[r2SCAN+rVV10] Bi3S6Sb in P21/m, #11: E_f = -0.42 eV atom⁻¹
[r²SCAN] AlMo3Nb3Sn in R3, #146: C15 = 0.1 GPa
[r2SCAN+rVV10 shifted to the HSE06 gap] Ba3MnS5 in I4/mcm, #140: zero-frequency electronic refractive index = 2.76, high-frequency dielectric constant ε_∞ = 7.63, index of refraction n for 589 nm light = 2.36, long-wavelength Δn = 0.248, birefringence at 589 nm = 0.035, lowest photon energy with direct absorption coefficient α_dir ≥ 1 μm⁻¹ = 1.04 eV
[r²SCAN] AgScSe2 in P-3m1, #164: density = 5.92 g/cm³, energy relative to competing phases = 0 meV atom⁻¹, E_coh = 4.27 eV atom⁻¹; vs experiment: AgScSe2 (orthorhombic, AgErSe2 type, P212121): density = 5.33 g/cm³ (X-ray density)
[r²SCAN] Au6CaSi2 in P4/mmm, #123: unscreened intraband plasma energy = 5.56 eV, minimum unscreened plasma energy over polarizations = 4.45 eV, lowest bulk plasmon energy = 11.78 eV, localized surface plasmon resonance quality factor −ε_1/ε_2 at 633 nm = 0.49, solar absorptance at zero transmittance = 36 %, daylight transmission at 10 nm thickness = 28 %
[r²SCAN] Cu on top of β-Ga2O3(-201): interfacial energy = 1.78 J/m2
[HSE06 with spin–orbit coupling] Ag2HgGeSe2S2 in Fmm2, electrons: peak relaxation-time-normalized power factor at 900 K with S at least 100 μV K⁻¹ in absolute value = 6.7 ×10¹⁰ W/(m K² s)
[r2SCAN+rVV10 with HSE06 band edges] trigonal PtSe2(0001)/X1-La2SiO5(10-1) contact (remark: this method failed a lab check: a barrier's change between two metals on one substrate): electron barrier height = 4.09 eV, hole barrier height = 2.15 eV